Calculated properties

PBEsol on HSE06 bands with spin–orbit coupling predicts that WSSe (space group R3m, no. 160) (+1% (0001) biaxial strain) has a μ_e,⊥(300 K) along the strain-plane normal of 23.03 cm²/(V s), a μ_h (300 K, directional average) of 452.6 cm²/(V s), a mean μ_p within the strained plane at T = 300 K of 559.6 cm²/(V s) and a μ_h,⊥ (⊥ to strained plane, T = 300 K) of 238.4 cm²/(V s).